DFT results

monoclinic Cs4Ba3BiC4O12SeF3 in Pm by HSE06 with spin-orbit coupling → HSE06+SOC band gap 0.49 eV, VB-edge spin splitting Δv from HSE06 220 meV, VBM k-linear spin-splitting strength (HSE06+SOC) 4.53 eV Å, Rashba character of the spin texture around the valence band maximum in HSE06 49 %, single-axis spin fraction at the valence band edge in HSE06 100 %, HSE06-calculated overall uniaxial share of spin polarisation at the valence band edge 100 %
CsPb2Po(CO3)F in R3m by HSE06 with spin-orbit coupling → HSE06+SOC band gap 1.10 eV, VB-edge spin splitting Δv from HSE06 788 meV, HSE06 spin splitting at the conduction band minimum 744 meV, valley splitting at the valence band maximum (HSE06) 788 meV, offset of the smallest direct gap above the band gap from the HSE06 hybrid functional with spin-orbit interaction 0.10 eV